formula & symmetry & functional & result \\
\hline
perovskite YTiO₃ & - & r2SCAN & unit-cell volume (20 atoms) 230.0 Å³; volume per atom 11.50 Å³ \\
Sr2Ga3Al & Cm & PET-MAD-S 1.6 (machine-learned potential) & volume of the unit cell (12 atoms) 286.5 Å³; volume per atom 23.87 Å³ \\
LaCoP & I4₁md, #109 & LDA & unit cell volume 213.8 Å³; number of atoms in the cell 12 \\
K2PbSnF6 & P4/mmm & PET-MAD-S 1.6 (machine-learned potential) & unit cell volume (Z = 1) 210.3 Å³ \\